## Ca3GaAs3 (Cmce)
r2SCAN+rVV10 results
E_above_hull: 19 meV per atom
cohesive energy: 3.88 eV atom⁻¹
ρ: 3.96 g/cm3
experiment: Ca3GaAs3 (orthorhombic, Pnma): density = 4.02 g/cm³ (calculated from X-ray cell)

## gamma-gallium selenide (R3m, No. 160), tantalum incorporated on the gallium sublattice (site 2 of 2), 1 of 14 replaced
vdW-DF-C09 results
total magnetization of the cell: 2 μ_B
maximum site-projected spin moment: 1.409 μ_B

## orthorhombic gallium aluminum antimonide Ga<sub>3</sub>AlSb<sub>4</sub> (Amm2, No. 38), uniaxial ε_[001] = +2.4%, ε<sub>⊥</sub> = 0
SOGGA results
lowest zone-center optical phonon frequency (negative if imaginary): 41.75 cm^-1

## monoclinic Ni<sub>4</sub>GeB (C2/c, No. 15)
r2SCAN results
interband imaginary permittivity ε″ at 0.5 eV: 65
interband imaginary permittivity ε″ at 0.75 eV: 53
interband imaginary permittivity ε″ at 1 eV: 34
interband imaginary permittivity ε″ at 1.25 eV: 29
interband imaginary permittivity ε″ at 1.5 eV: 22
interband imaginary permittivity ε″ at 2 eV: 16

## Re2OCl8 (C2/m)
r2SCAN+rVV10 results
electron DOS effective mass: 5.8 mₑ
effective DOS N<sub>c</sub> (T = 300 K): 3.5e+20 cm⁻³
energy separation to the next conduction band of the same spin: 0.22 eV
hole effective mass: 7.2 mₑ
hole DOS effective mass: 7.0 mₑ
N<sub>V</sub> (300 K): 4.7e+20 cm⁻³

## orthorhombic Sc-Fe-Ru-In compound Sc<sub>2</sub>FeRuIn<sub>2</sub> (Amm2, No. 38)
SOGGA results
remark: without LO-TO splitting
maximum zone-center phonon frequency (no LO-TO splitting): 284 cm^-1

## SiAs2Te4 (R-3m)
HSE06 results
calculated bandgap energy: 0.00 eV

## orthorhombic PdSiSe (Pca2<sub>1</sub>, No. 29)
r2SCAN results
polycrystalline shear modulus in the Voigt-Reuss-Hill approximation: 61.26 GPa
polycrystalline Young's modulus (Hill): 156.2 GPa
Voigt-Reuss-Hill Poisson ratio ν<sub>VRH</sub>: 0.275
longitudinal sound velocity v<sub>l</sub> (polycrystalline): 5.462 km/s
speed of sound (shear waves, polycrystal): 3.045 km/s